monoclinic Na$_2$MgGeO$_4$ in Pc, #7 / phonons at Γ and the response to a field (r2SCAN) / AMSET input static dielectric constant ε$_0$: 5.4 / polar phonon effective energy ħω_eff: 63 meV
SnGe3 in P-4m2, Ge 3d core level, reference: germanium, in space group 227 / r²SCAN / E$_B$ referred to the Fermi level: 29.48 eV / core-level binding energy shift: 0.12 eV / initial-state contribution to the core-level shift: 0.11 eV / relaxation contribution to the binding energy shift: 0.01 eV
HgAl2Se4 in Fd-3m / r2SCAN + SOC (remark: The undoped crystal's own electrons and holes change the coefficient by 10 μV/K or more up to 10¹⁸ per cm³ at 900 K, and the second set's often at heavier doping and lower temperature too. Those values hang on the gap, and on giving electrons and holes the same relaxation time. r2SCAN usually makes a gap too narrow. HSE06 gives these bands a gap of 1.27 eV) / Seebeck coefficient at zero doping and T = 600 K: -521 μV K⁻¹ / Seebeck coefficient at zero doping and T = 900 K: -338 μV K⁻¹
LaBO$_3$(101) [Pnma]/Ba$_2$OTe(001) [P4/nmm] junction / r2SCAN+rVV10 with HSE06 band edges / barrier height for holes going from the film to the substrate: -2.66 eV / barrier height for electrons going from the substrate to the film: 1.66 eV
Cs2WBrF6 in C2/m / r2SCAN+U shifted to the HSE06 gap / calculated offset of the absorption onset above the band gap: 0.16 eV / direct absorption onset at α = 10 μm⁻¹: 6.44 eV / 589 nm absorption coefficient due to k-conserving transitions: 0.00 per μm / maximum theoretical PV efficiency for a 0.5-micrometer-thick absorber (direct absorption only): 11.1 %
rhombohedral Cs$_2$Sr(CO$_3$)$_2$ in R$\bar{3}$m, #166 / HSE06 / calculated smallest direct gap: 6.13 eV / calculated band gap in the presence of spin-orbit coupling: 6.13 eV
tetragonal Sr$_2$Pd$_3$GaSi$_4$ in P$\bar{4}$m2, #115 / r²SCAN / ε′(633 nm): -4.3 / ε″(633 nm): 12
orthorhombic Bi$_2$CrO$_6$ in Aea2, #41 / r²SCAN (remark: without LO-TO splitting) / ω$_{max}$(Γ): 940 cm-1
monoclinic USn$_4$Se$_7$ in Cm, #8 / r2SCAN+rVV10 / J$_s$: 0.067 T / spin polarization at the Fermi level: 75 %
Yb3Ge5 on SiGe(110) / r2SCAN with HSE06 band edges / n-type barrier height: 0.87 eV / p-type barrier height: 0.16 eV
Mg2Si2AsP3 in C2, temperature: 300, mass of: As, mass: 31.0 / Boltzmann equation in r2SCAN, with As's mass set to 31 / share of κ$_{lat}$ due to interband phonon tunnelling at 300 K (r2SCAN, Boltzmann equation, mass substitution on one element): 0.70 % / relative weight of four-phonon processes in the scattering of heat-conducting phonons at 300 K after changing the mass of one atomic species (r2SCAN Boltzmann transport): 6.7 % / phonon MFP at 50% κ$_L$ accumulation at 300 K from the r2SCAN BTE with the atomic mass of one element modified: 195.7 nm / lattice thermal conductivity along the a axis at 300 K from the Boltzmann transport equation in r2SCAN with the atomic mass of one element changed: 24.59 W m-1 K-1 / b-axis lattice thermal conductivity at 300 K (BTE, r2SCAN) with the atomic mass of one element changed: 23.95 W m-1 K-1 / c-axis lattice thermal conductivity at 300 K from the Boltzmann transport equation in r2SCAN with the atomic mass of one element altered: 24.97 W m-1 K-1
triclinic K$_2$Au$_2$SnS$_4$ in P$\bar{1}$, #2, N on the S site, 2i site at (0.28, 0.41, 0.78), under the growth conditions most favorable for the defect / r2SCAN+rVV10 with HSE06 band edges / formation energy at the VBM for charge state +1: 3.23 eV / formation energy at the VBM for charge state 0: 3.50 eV / formation energy at the VBM for charge state -1: 5.00 eV
orthorhombic TaRu in Pmma, #51 / r²SCAN / free-carrier plasma frequency: 4.12 eV / RMS Fermi velocity: 4.84 ×10⁵ m/s / product of resistivity and mean free path: 14.4 ×10⁻¹⁶ Ω m² / smallest principal plasma frequency: 2.31 eV / max. plasma freq.: 4.85 eV / figure of merit ρλ along the optimal transport axis: 10.6 ×10⁻¹⁶ Ω m²
Mg3Ag2Au in P4/mmm / r²SCAN / compression modulus: 77 GPa
tetragonal TiMnSb in P4/nmm, #129 / HSE06 / lowest zone-centre optic mode frequency (negative when imaginary): 115.6 cm-1
tetragonal Ga$_2$S$_3$ in I4cm, #108 / r²SCAN / ΔE$_f$: -0.76 eV/atom [measured: Ga2S3 (Cc): formation enthalpy = -1.07 eV/atom (298 K)]
Tb2FeSi2 in C2/m / r²SCAN / ε′(633 nm): 3.7 / ε″(633 nm): 17
hexagonal Sc$_3$PtAl$_3$Sn$_2$ in P$\bar{6}$2m, #189 / r²SCAN / volume-normalised absorption cross-section of a small spherical particle in water over 400–700 nm: 12 μm²/μm³ / volume-normalised absorption cross-section of a small spherical particle in water over 700–1350 nm: 4.2 μm²/μm³
orthorhombic SrCuV$_2$O$_7$ (100) in Pnma, #62, terminated by O over O and V / r²SCAN / μ$_{loc}$ (topmost Cu atoms): 0.65 μ_B
titanite-type CaSi$_2$O$_5$ / r2SCANh / shear modulus of a randomly oriented polycrystal: 79.1 GPa / polycrystalline Young's modulus E: 208 GPa / effective isotropic Poisson ratio: 0.314 / elastic modulus C$_{11}$: 283 GPa / elastic modulus C$_{12}$: 94.1 GPa / elastic modulus C$_{13}$: 98.2 GPa
cubic Ti$_7$TaC$_8$ in Fm$\bar{3}$m, #225 / PBEsol + SOC / intraband plasma frequency Ω$_p$: 4.3 eV / ⟨v_F²⟩^(1/2): 0.61 ×10⁶ m/s / logarithmic moment ω$_{ln}$ of the Eliashberg function: 47 meV / coupling-weighted RMS phonon energy: 58 meV / Eliashberg function moment 2∫ω α²F(ω) dω: 970 meV² / median phonon energy weighted by α²F(ω)/ω: 66 meV
MnNb3Se6 in P6322, (10-10) surface, ending in half a plane of Nb2Se4 over MnNb2Se4 / r²SCAN / μ$_{loc}$ (topmost Mn atoms): 4.04 μ_B
orthorhombic AgAlTeSe in I2$_1$2$_1$2$_1$, #24, p-type conduction / r2SCAN + SOC / thermoelectric power (TEP) at 600 K with doping of 1e+18 per cubic centimetre: 662 μV K⁻¹ / thermoelectric power (TEP) at 600 K with doping of 1e+19 per cubic centimetre: 466 μV K⁻¹ / thermoelectric power (TEP) at 600 K with doping of 1e+20 per cubic centimetre: 283 μV K⁻¹ / thermoelectric power (TEP) at 600 K with doping of 1e+21 per cubic centimetre: 133 μV K⁻¹
orthorhombic PdPtSi in Pnma, #62 / r²SCAN / ħω_p (intraband, unscreened): 3.46 eV / minimum unscreened plasma energy over polarizations: 2.76 eV / lowest plasmon energy ħω_pl: 19.32 eV / plasmonic figure of merit −ε′/ε″ at 633 nm: 0.03 / opaque-surface solar absorptance α$_{sol}$: 45 % / visible light transmittance of a 10 nm film: 25 %
Mg2La3Au3Sn in Amm2, Zn substituting for Mg, 1 in 8 / r²SCAN / ΔE$_{sub}$: 0.22 eV
hexagonal Ta$_4$InGaC$_2$ in P$\bar{6}$m2, #187 / r²SCAN (remark: metallic, and in good metals electrons carry most of the heat) / Wiedemann–Franz estimate of κ$_e$ at T = 300 K: 32 W m-1 K-1 / bulk modulus divided by modulus of rigidity: 1.73 / longitudinal sound velocity: 5.20 km/s / shear-wave speed c$_s$: 2.97 km/s / average acoustic velocity: 3.30 km/s / Debye temperature T$_D$: 400 K / glass limit of κ$_{lat}$: 1.0 W m-1 K-1
trigonal La$_2$Pt$_6$Al in P$\bar{3}$m1, #164 / r²SCAN / reflectivity for light of wavelength 450 nm: 53 % / reflectivity for light of wavelength 550 nm: 55 % / reflectivity for light of wavelength 633 nm: 53 % / reflectivity for light of wavelength 650 nm: 53 %
orthorhombic FeIrN$_4$ in P2$_1$2$_1$2, #18 / r²SCAN / mean atomic volume: 8.3 Å³/atom
rhombohedral Ta$_2$W$_4$Mo in R$\bar{3}$m, #166 / r²SCAN / mean atomic volume: 16.4 Å³/atom
B8 MgTe, +1% axial strain in the [1$\bar{1}$00] direction / SCAN0 / calculated band-gap energy: 2.43 eV [measured: unstrained MgTe (zincblende, F-43m): band gap = 3.4 eV (direct, low temperature)]
Tc$_3$Ni in contact with a-Al$_2$O$_3$ / r²SCAN (remark: a learned potential made the glass) / vacuum work function of the separated metal slab: 4.294 eV / ideal work of separation with unrelaxed surfaces: 2.160 J m-2
tetragonal ordered AlSb$_{0.5}$As$_{0.5}$ in P$\bar{4}$m2, #115, at 600 kelvin / r2SCAN+rVV10 / phononic part of the thermal conductivity for heat flow along the crystallographic a axis: 22 W m-1 K-1 / LTC along the b-axis: 22 W m-1 K-1 / κ$_L$ along c: 18 W m-1 K-1